formula	space group	functional	result
cubic Gd3ZnC	Pm-3m	SevenNet-0 (machine-learned potential)	unit-cell volume 120.0 Å³; number of atoms in the cell 5
Sn2Pb2CGe3	Pmm2	vdW-DF3-opt2	unit cell volume (Z = 1) 217.7 Å³
CaHgO2	R-3m	r2SCAN	unit cell volume (hexagonal axes) 206.8 Å³; number of formula units Z 3; volume per atom 17.23 Å³
ZnAlSbTe	R3m	r2SCAN+rVV10	unit cell volume (hexagonal axes, Z = 3) 344.2 Å³
bridgmanite (magnesium metasilicate)	Pnma	MACE-MPA-0 (machine-learned potential)	unit cell volume 168.8 Å³; number of formula units Z 4; volume per atom 8.442 Å³
orthorhombic SnGeClF3	Aem2	r2SCAN+rVV10	volume of the unit cell 452.4 Å³; number of formula units Z 4
triclinic IrMo3Te5	P-1	r2SCAN+rVV10	cell volume 1479 Å³; number of atoms in the cell 54
beta-SrGeP2O8	-	r2SCAN	cell volume V 292.9 Å³; number of atoms in the cell 24